First-principles data

r2SCAN+rVV10 run on TiN(100) with a ZrRu(100) overlayer finished: work of separation = 2.94 J/m², shortest distance across = 2.14 Å, contact potential = 1.31 eV
r2SCAN+rVV10 run on Bi2TeO5(100) with a Ge(100) overlayer finished: work of separation = 0.76 J/m², shortest distance across = 1.92 Å, interface dipole = 1.38 eV
r2SCAN+rVV10 run on P-4m2 InGaSb2(100) [zincblende (110)] on P-4m2 HgCdTe2(112) [zincblende (110)], fit 4 finished: work of separation = 0.90 J/m², shortest distance across = 2.69 Å, interface dipole = -0.08 eV
r2SCAN+rVV10 run on AlInAs2(001) [zincblende (100)] with a LiCl(100) overlayer finished: work of separation = 0.264 J/m², shortest distance across = 2.89 Å, interface dipole = -0.543 eV
r2SCAN+rVV10 run on Li3P(10-10) with an Ag(111) overlayer (remark: this method failed a lab check: work of separation) finished: work of separation = 0.763 J/m²
r2SCAN+rVV10 run on Fm-3m Ag(100) on Fm-3m Pt(100), fit 4 finished: work of separation = 3.29 J/m², shortest distance across = 2.66 Å, contact potential = -1.59 eV
r2SCAN+rVV10 run on Ti(0001) on BaO-ended BaZrO3(001) (cubic perovskite structure) (remark: this method failed a lab check: a work of adhesion's change between two substrates) finished: work of separation = 1.44 J/m², work of adhesion (at most twice the metal's surface energy) = 1.44 J/m², contact angle = 114 degrees
r2SCAN+rVV10 run on AgAlTe2(101) with a PrMg(110) overlayer (remark: this method failed a lab check: work of separation) finished: work of separation = 1.50 J/m²